First-principles data

Compound & Symmetry & Method & Remark & Result \\
\hline
Cs2UBr6 (cesium hexabromouranate(IV)) & Fm-3m & PBEsol & - & volume of the unit cell 1331 Å³; number of atoms in the cell 36; volume per atom 36.96 Å³ \\
CuF6Ta & R-3 & r²SCAN+rVV10 & - & volume of the unit cell (hexagonal axes, 24 atoms) 316.3 Å³ \\
AgInTi & F-43m & PBEsol & - & volume of the unit cell (12 atoms) 244.2 Å³; volume per atom 20.35 Å³ \\
C2GaV & R3m & PBEsol & doubtful & volume of the unit cell (hexagonal axes) 145.3 Å³; number of formula units Z 3 \\
AlGa2Sb3 & Cm & PBE & - & volume of the unit cell 718.9 Å³; number of formula units Z 4 \\
Rh (rhodium metal) & I4/mmm & r2SCAN & - & volume of the unit cell 28.22 Å³; number of atoms in the cell 2 \\
MoReTe4 & P-6m2 & rev-vdW-DF2 & - & volume of the unit cell (Z = 1) 152.9 Å³ \\
Al2GaInN4 & P-42m & PBE & - & volume of the unit cell 98.12 Å³; number of formula units Z 1; volume per atom 12.26 Å³ \\